Simulation summary

Crystal & Space group & Functional & Result \\
\hline
BaMgO2 & P4/nmm & DFT (r2SCAN) & density 5.32 g/cm³; cohesive energy 5.19 eV/atom \\
Zr₂OsPtSb₂ & I4̄2d, #122 & DFT (r2SCAN) & density 10.48 g/cm³; energy above competing phases -142 meV/atom; cohesive energy 5.98 eV/atom \\
PtSnTe & P2₁3, #198 & r2SCAN+rVV10 & density 10.60 g/cm³; energy above competing phases 9 meV/atom; cohesive energy 4.60 eV/atom \\
RuSn₄ & P3₁21, #152 & DFT (r2SCAN) & density 8.267 g/cm³; mean distance to the nearest neighbour 2.748 Å; lattice constant a 6.784 Å; lattice constant c 8.706 Å; mean distance from the Ru site to its 8 nearest neighbours 2.753 Å \\